Tl3La2YSe6 [C2/m, monoclinic] | r2SCAN+rVV10 | ΔE_hull: 5 meV per atom | crystal binding energy relative to isolated atoms: 4.63 eV atom⁻¹ | density: 6.57 g/cm^3 | ΔE_f with SOC: -1.591 eV atom⁻¹
Na3PbIn3O8 [R-3m, rhombohedral] | r2SCAN | ΔE_hull: 36 meV per atom | crystal binding energy relative to isolated atoms: 4.08 eV atom⁻¹ | density: 6.14 g/cm^3 | ΔE_f with SOC: -1.664 eV atom⁻¹
RbPaOBr4 [C2/m, monoclinic] | r2SCAN+rVV10 | ΔE_hull: 0.0 meV per atom | crystal binding energy relative to isolated atoms: 4.58 eV atom⁻¹ | density: 4.98 g/cm^3 | ΔE_f with SOC: -2.236 eV atom⁻¹
CsAgPbF6 [P312, trigonal] | r2SCAN | ΔE_hull: 42 meV per atom | crystal binding energy relative to isolated atoms: 3.46 eV atom⁻¹ | density: 4.60 g/cm^3 | ΔE_f with SOC: -2.129 eV atom⁻¹
Ag2AuNpCl8 [P-1, triclinic] | r2SCAN+rVV10 | ΔE_hull: 46 meV per atom | crystal binding energy relative to isolated atoms: 3.34 eV atom⁻¹ | density: 5.05 g/cm^3
Al2CrS4 [P-1, triclinic] | r2SCAN | ΔE_hull: 45 meV per atom | crystal binding energy relative to isolated atoms: 4.32 eV atom⁻¹ | density: 3.13 g/cm^3 [expt.: Al2CrS4 (spinel, Fd-3m): density = 3.19 g/cm³ (X-ray density)]
CsHg(NO3)Cl2 [P63/mmc, hexagonal] | r2SCAN | ΔE_hull: 0.0 meV per atom | crystal binding energy relative to isolated atoms: 3.11 eV atom⁻¹ | density: 4.42 g/cm^3 | ΔE_f with SOC: -0.975 eV atom⁻¹
KFePdO4 [P2/m, monoclinic] | r2SCAN+U | ΔE_hull: 0.0 meV per atom | density: 4.42 g/cm^3
K4U3NpO12 [Im-3m, cubic] | r2SCAN+U | ΔE_hull: 11 meV per atom | density: 6.78 g/cm^3
YFe2I8 [C2/m, monoclinic] | r2SCAN+U+rVV10 | ΔE_hull: 151 meV per atom | density: 3.91 g/cm^3 | ΔE_f with SOC: -0.661 eV atom⁻¹
AgNb(PO4)2 [C2/m, monoclinic] | r2SCAN | ΔE_hull: 16 meV per atom | crystal binding energy relative to isolated atoms: 5.50 eV atom⁻¹ | density: 3.59 g/cm^3